Computed values

1. Co2O3 in Pbcn: r2SCAN+U shifted to the HSE06 gap refractive index along the a axis at 589 nm 2.85, refractive index at 589 nm for light polarized along b 2.86, n (E ∥ c, λ = 589 nm) 2.93
2. W2ZrO8 in P-3m1: r2SCAN+rVV10 shifted to the HSE06 gap refractive index at 589 nm (E ⊥ c) 2.01, n (E ∥ c, λ = 589 nm) 2.04
3. GaCsO2 in Pbca: r2SCAN shifted to the HSE06 gap refractive index along the a axis at 589 nm 1.81, refractive index at 589 nm for light polarized along b 1.80, n (E ∥ c, λ = 589 nm) 1.81
4. CrInCdO4 in Imma: r2SCAN+U shifted to the HSE06 gap refractive index along the a axis at 589 nm 2.09, refractive index at 589 nm for light polarized along b 2.11, n (E ∥ c, λ = 589 nm) 2.09
5. K2NaV3F12 in R-3: r2SCAN+U shifted to the HSE06 gap refractive index at 589 nm (E ⊥ c) 1.49, n (E ∥ c, λ = 589 nm) 1.51
6. Pu2O2(CN2) in P-3m1: r2SCAN shifted to the HSE06 gap refractive index at 589 nm (E ⊥ c) 2.21, n (E ∥ c, λ = 589 nm) 2.34
7. KPb2CrBr8 in P2/m: r2SCAN+U+rVV10 shifted to the HSE06 gap refractive index at 589 nm for light polarized along b 2.22, n(589 nm) at 41° from c 2.26, 589 nm refractive index along an indicatrix axis inclined at 42° to a 2.33
8. CeAcB2O6 in C2/c: r2SCAN+U shifted to the HSE06 gap 589 nm refractive index along an indicatrix axis inclined at 34° to a 1.72, n(589 nm) at 54° from c 1.78, refractive index at 589 nm for light polarized along b 1.79
9. Al2CuCl8 in P21/c: r2SCAN+rVV10 shifted to the HSE06 gap 589 nm refractive index along an indicatrix axis inclined at 35° to a 1.70, refractive index at 589 nm for light polarized along b 1.74, n(589 nm) at 39° from c 1.80
10. Zr2Br3Cl3 in Pm: r2SCAN+rVV10 shifted to the HSE06 gap refractive index at 589 nm for light polarized along b 0.79, 589 nm refractive index along an indicatrix axis inclined at 18° to a 1.97, n(589 nm) at 47° from c 2.04
11. C26H20N4O18Tb2 in P-1: r2SCAN+rVV10 shifted to the HSE06 gap n(589 nm) at 54° from c 1.57, refractive index at 589 nm in a direction 48° from the b axis 1.92, refractive index at 589 nm in a direction 45° from the b axis 1.98
12. KCuCoCl5 in C2/c: r2SCAN+U+rVV10 shifted to the HSE06 gap refractive index (589 nm, nearly ⊥ bc plane) 1.78, refractive index at 589 nm for light polarized along b 1.96, n(589 nm) at 4° from c 2.31
13. Pu2CeRb3S6 in C2/m: r2SCAN+rVV10 shifted to the HSE06 gap RI at 589 nm (close to the ab-plane normal) 2.01, refractive index at 589 nm for light polarized along b 2.25
14. YCe2K3Se6 in C2/m: r2SCAN+rVV10 shifted to the HSE06 gap refractive index along c* at a wavelength of 589 nm 2.05, refractive index at 589 nm for light polarized along b 2.17, refractive index along the a axis at 589 nm 2.17
15. Li3Ca2TaS6 in C2/m: r2SCAN shifted to the HSE06 gap n(589 nm) at 32° from c 2.71, refractive index at 589 nm for light polarized along b 2.75, 589 nm refractive index along an indicatrix axis inclined at 13° to a 2.76
16. Cu2Se3O6 in P-1: r2SCAN+rVV10 shifted to the HSE06 gap n(589 nm) at 36° from c 1.94, refractive index n for 589 nm light polarised nearly perpendicular to (010) 2.46, 589 nm refractive index along an indicatrix axis inclined at 35° to a 2.72